Crystal & Space group & Functional & Result \\
\hline
Ca3MgF8 & Pm-3m & MACE-MPA-0 (machine-learned potential) & unit cell volume (Z = 1) 158.4 Å³ \\
SnCSi & P-3m1 & HSEsol+SOC & conventional cell volume (Z = 2) 101.5 Å³ \\
YOs2B2 & I4/mmm & r²SCAN & cell volume 151.0 Å³; number of formula units Z 2 \\
CN$_{2}$Ta$_{6}$ & P$\bar{3}$1m & r²SCAN & unit-cell volume 121.0 Å³; number of atoms in the cell 9 \\
K$_{2}$O$_{19}$Ti$_{7}$V$_{2}$ & C2/m & PBE+U & volume of the unit cell (Z = 2) 739.2 Å³ \\
Al$_{4}$CuRh$_{5}$ & P4/mmm & GGA-PBEsol & volume of the unit cell 130.0 Å³; number of formula units Z 1 \\
Ag$_{3}$Sn & Imm2 & optB88-vdW & conventional cell volume 157.7 Å³; number of formula units Z 2; volume per atom 19.71 Å³ \\
VAl5 & R-3c & GGA-PBE & volume of the conventional unit cell (hexagonal axes) 552.5 Å³; number of formula units Z 6; volume per atom 15.35 Å³ \\
Bi$_{2}$La$_{4}$Sb$_{2}$ScZr$_{3}$ & C2 & r²SCAN & volume of the unit cell 697.8 Å³; number of atoms in the cell 24; volume per atom 29.08 Å³ \\
SrCa2F6 & P-3m1 & GGA-PBEsol & unit-cell volume 127.4 Å³; number of formula units Z 1 \\
MgSe$_{2}$Zn & Aem2 & PET-MAD-S 1.6 (machine-learned potential) & unit cell volume (32 atoms) 783.4 Å³ \\
CuEu$_{2}$P$_{2}$Pd & P$\bar{6}$m2 & HISS & volume of the unit cell 124.9 Å³; number of formula units Z 1 \\